| Formula | Space group | Functional | Result |
|---|---|---|---|
| Cs2RbRhO2 | Pnnm | r²SCAN+rVV10 shifted to the HSE06 gap | calculated optical absorption onset relative to Eg 0.09 eV; direct optical absorption onset E_onset at 10 μm⁻¹ 3.22 eV; direct contribution to the absorption coefficient at 589 nm 0.00 per μm; ideal solar conversion efficiency of a 0.5 micron thick PV cell without phonon-assisted absorption 7.1 % |
| SnHoRbBr6 | No. 149 | r²SCAN+rVV10 | in-plane (ab) hole effective mass 5.0 m_e; effective mass of holes in the c direction 5.3 m_e |